monoclinic ordered Ga₀.₇₅Al₀.₂₅N (Pm) by r2SCAN+rVV10 → m*_DOS,e 0.22 m_0, DOS effective mass md* for holes 1.87 m_0, smallest splitting between the lowest and next conduction bands near the conduction band minimum 2.33 eV, electron effective mass in the lightest direction 0.22 m_0, maximum directional electron effective mass 0.24 m_0, magnitude of the exchange splitting of the conduction band edge 0.00 eV